Pb4MgSe2Te3 (space group I4mm) was studied in DFT-HSE06, where its conventional cell volume (20 atoms) equals 622.9 Å³.
half-Heusler GeInLi (space group F4̄3m, No. 216) was studied in DFT-r2SCAN, where its volume of the unit cell equals 252.3 Å³ and its number of atoms in the cell equals 12.
Mg4As2N (space group Fmmm) was studied in PET-OMAD-S (machine-learned potential), where its unit-cell volume equals 472.1 Å³ and its number of formula units Z equals 4.
Within DFT-r2SCAN, N₂W (space group P6̄m2, No. 187) is found to have a conventional cell volume (Z = 1) of 28.56 Å³.